intermetallic Ca3RuIn3Sn2 (space group P-62m, No. 189) by r2SCAN → average QTAIM atomic volume of Ca 14.7 Å³, average QTAIM atomic volume of Ru 26.3 Å³, average QTAIM atomic volume of In 26.4 Å³, average QTAIM atomic volume of Sn 38.5 Å³
potassium thallium iridium bromide (KTl2IrBr8) (space group P2/m, No. 10) by r2SCAN+rVV10 → average QTAIM atomic volume of K 22.3 Å³, average QTAIM atomic volume of Tl 26.9 Å³, average QTAIM atomic volume of Ir 16.1 Å³, average QTAIM atomic volume of Br 35.2 Å³
copper cobalt oxide (CuCo2O4) (space group I4_1/amd, No. 141) by r2SCAN+U → average QTAIM atomic volume of Cu 10.2 Å³, average QTAIM atomic volume of Co 7.1 Å³, average QTAIM atomic volume of O 10.0 Å³
Sc2CuAgSn2 (space group P3m1) by r2SCAN → average QTAIM atomic volume of Sc 12.4 Å³, average QTAIM atomic volume of Cu 18.2 Å³, average QTAIM atomic volume of Ag 23.0 Å³, average QTAIM atomic volume of Sn 28.0 Å³
intermetallic Ti2Mn (space group Cmcm, No. 63) by r2SCAN → average QTAIM atomic volume of Ti 12.5 Å³, average QTAIM atomic volume of Mn 18.7 Å³
SrCu2Sn (space group R-3m) by r2SCAN → average QTAIM atomic volume of Sr 21.3 Å³, average QTAIM atomic volume of Cu 19.5 Å³, average QTAIM atomic volume of Sn 31.0 Å³
NiZn5 (space group P-62m) by r2SCAN → average QTAIM atomic volume of Ni 13.4 Å³, average QTAIM atomic volume of Zn 13.0 Å³
intermetallic LiGd2Ru (space group Fm-3m, No. 225) by r2SCAN → average QTAIM atomic volume of Li 3.7 Å³, average QTAIM atomic volume of Gd 21.9 Å³, average QTAIM atomic volume of Ru 38.3 Å³
scandium tungsten boride (ScWB2) (space group P2/c, No. 13) by r2SCAN → average QTAIM atomic volume of Sc 9.1 Å³, average QTAIM atomic volume of W 15.8 Å³, average QTAIM atomic volume of B 9.9 Å³
barium scandium tin telluride (Ba2ScSnTe5) (space group Cmc2_1, No. 36) by r2SCAN+rVV10 → average QTAIM atomic volume of Ba 28.5 Å³, average QTAIM atomic volume of Sc 12.7 Å³, average QTAIM atomic volume of Sn 27.1 Å³, average QTAIM atomic volume of Te 44.1 Å³